DFT results

Calculations on CdAs [Pbca] (temperature: 900, bands: hse06, carriers: electrons, doping: 19) with AMSET without the carriers' screening of phonons (r2SCAN's bands fitted to HSE06's, with spin-orbit coupling) yield a polar optical phonon scattering rate of electrons in the pure crystal at 900 K of 102.8 per ps and a thermoelectric power from AMSET for 10¹⁹ electrons/cm³ at 900 K of -391 μV/K.